| Compound | Space group | Method | Result |
|---|---|---|---|
| SnGe3Se4 | Cm | PET-OMAD-S (machine-learned potential) | cell volume V 370.4 Å³; number of formula units Z 2 |
| NaSbTe2 | P4/mmm | DFT (PBE) | conventional cell volume (Z = 1) 125.4 Å³ |
| ZrTiS6 | Pm | HSE06+D3 | cell volume 158.6 Å³; number of formula units Z 1; volume per atom 19.83 Å³ |
| AlB2-type tantalum diboride | P6/mmm | SCAN | unit cell volume 27.12 Å³; number of formula units Z 1 |
| Ti4TaNb2Al9 | Pmmm | MACE-MPA-0 (machine-learned potential) | volume of the unit cell (Z = 1) 260.0 Å³ |
| Sc3AsSe6 | F222 | r2SCAN+rVV10 | cell volume (80 atoms) 1944 Å³ |
| ilmenite cadmium metastannate | R-3 | vdW-DF2 | volume of the conventional unit cell (hexagonal axes) 429.8 Å³; number of atoms in the cell 30 |
| Cs2SnGeBrCl5 | Pmmm | PET-OMat-S (machine-learned potential) | volume of the unit cell 339.9 Å³; number of formula units Z 1; volume per atom 33.99 Å³ |
| Rb2MnCl5Br | I4mm | DFT (PBEsol) | unit-cell volume 483.6 Å³; number of atoms in the cell 18 |
| AgAuO2 | C2/m | hybrid DFT (HSE06) | volume of the conventional unit cell 126.6 Å³; number of atoms in the cell 8; volume per atom 15.82 Å³ |
| CuGeON | Pmc21 | r2SCAN+rVV10 | unit cell volume 103.5 Å³; number of formula units Z 2 |
| Rb2NaTiF6 | Immm | r2SCAN+U | conventional cell volume 307.6 Å³; number of atoms in the cell 20; volume per atom 15.38 Å³ |
| Li2Pd | P6/mmm | DFT (PBE) | unit-cell volume 42.27 Å³; number of formula units Z 1; volume per atom 14.09 Å³ |
| Rb3Ag3F13 | P1 | DFT (r2SCAN) | unit cell volume (19 atoms) 339.2 Å³ |
| Cu2CdSiTeSe3 | Cm | DFT (r2SCAN) | unit cell volume 379.7 Å³; number of formula units Z 2 |
| NbBGe2 | R3m | DFT (PBEsol) | cell volume (hexagonal axes, 12 atoms) 180.5 Å³; volume per atom 15.04 Å³ |